## LaCo2AsN [Cmcm], (100) surface, ending in LaCo2AsN over LaCo2AsN
DFT (r2SCAN) results
surface energy: 1.49 J/m²

## monoclinic La3Ni2Ge4(1 0 0) surface [C2/m, monoclinic], terminated by a half layer of La, with Ge and Ni beneath
DFT (r2SCAN) results
surface energy: 1.23 J/m²

## ZnAlCrO4 [Imma], (013) surface
r2SCAN+U results
remark: may be polar
surface energy: 1.99 J/m²

## monoclinic Pb2B2O5(1 1 0) surface [P2_1/c, monoclinic]
r2SCAN+rVV10 results
remark: perhaps lowered by a distortion
surface energy: 0.58 J/m²

## monoclinic Na4SnO3(0 1 0) surface [Cc, monoclinic]
DFT (r2SCAN) results
surface energy: 0.55 J/m²

## rhombohedral Ir2PdSn4(10-11) surface [R-3m, rhombohedral], 3.6 Å thick film
vdW-DF results
remark: doubtful: it includes the strain energy of another functional's geometry
surface energy: 0.92 J/m²

## hexagonal BaRh6B4(10-10) surface [P6/mmm, hexagonal]
DFT (r2SCAN) results
surface energy: 1.48 J/m²

## perovskite BaZrS3(1 0 0) surface
r2SCAN+rVV10 results
surface energy: 0.73 J/m²

## Ag3AsSe4 [I-42m], (001) surface, ending in half a plane of Ag over 2 Se
r2SCAN+rVV10 results
surface energy: 0.33 J/m²

## hexagonal FeNi2(10-10) surface [P-62m, hexagonal], 11.7 Å thick film
EAM (force field) results
surface energy: 1.51 J/m²

## W3Ir2Pt3 [Amm2], (011) surface
DFT (r2SCAN) results
surface energy: 2.62 J/m²

## OsSi2S2 [P21/c], (010) surface
DFT (r2SCAN) results
surface energy: 1.01 J/m²